First-principles data

We ran r2SCAN+rVV10 on thallium tetrachlorogallate (P21/m, No. 11) and found that its energy above hull is 16 meV/atom, its cohesive energy is 3.16 eV/atom, its density is 3.77 g/cm³ and its formation energy with spin-orbit coupling is -1.358 eV/atom.
When Fe9O32P8 (P-1, No. 2) is calculated with r2SCAN+U, the energy above hull is 78 meV/atom and the density is 3.33 g/cm³.
When Ca4VF10 (C2/m) is calculated with r2SCAN+U, the energy above hull is 50 meV/atom and the density is 3.41 g/cm³.
We ran r2SCAN+U on C2CoLi2O6 (P21/c, No. 14) and found that its energy above hull is 54 meV/atom and its density is 2.29 g/cm³.
When Cl8NaSn2V (P2/m, No. 10) is calculated with r2SCAN+U+rVV10, the energy above hull is 62 meV/atom, the density is 3.14 g/cm³ and the formation energy with spin-orbit coupling is -1.363 eV/atom.
When LaSCl (P4/nmm) is calculated with r2SCAN+rVV10, the energy above hull is 29 meV/atom, the cohesive energy is 5.53 eV/atom and the density is 4.23 g/cm³. Measurements on LaSCl (orthorhombic, α-CeSI type, Pbca) find a density of 4.16 g/cm³ (X-ray density, X-ray powder diffraction).
When BaS5Sn2 (Pccn, No. 56) is calculated with r2SCAN+rVV10, the energy above hull is 6 meV/atom, the cohesive energy is 4.11 eV/atom, the density is 4.39 g/cm³ and the formation energy with spin-orbit coupling is -1.044 eV/atom. When BaS5Sn2 (orthorhombic) is measured, the density is 4.407 g/cm³ (single crystal, X-ray diffraction).
We ran DFT (r2SCAN) on Sr2ScAsO6 (Fm-3m) and found that its energy above hull is 28 meV/atom, its cohesive energy is 5.64 eV/atom and its density is 5.45 g/cm³.